First-principles data

## Cu2ZnSiS4 (Pmn21), S vacancy, site 4b at 0.24 0.83 0.87
hybrid DFT (HSE06) results
remark: further charges may be stable
transition level above valence band (+2/0): 0.30 eV
transition level below conduction band (+2/0): 2.36 eV
transition level above valence band (0/-1): 1.66 eV
transition level below conduction band (0/-1): 1.01 eV
transition level above valence band (-1/-2): 2.03 eV
transition level below conduction band (-1/-2): 0.64 eV

## amorphous Al0.6Zn0.4O0.95N0.24 on GaN
r2SCAN with hybrid band edges results
remark: a learned potential made the glass; this method failed a lab check: barrier for electrons
electron barrier: 0.943 eV

## Fe2MnAl (I4mm), dilute Zn solute
DFT (r2SCAN) results
remark: it replaces Mn
heat of solution at saturation: 0.12 eV
change of volume: 1.4 Å³ per solute atom

## PdSi64 (P-43m), zinc interstitial
r2SCAN, against HSE06's band edges results
defect's donor level, below the conduction-band bottom: 0.55 eV
defect's deepest level, from the nearer band edge: 0.55 eV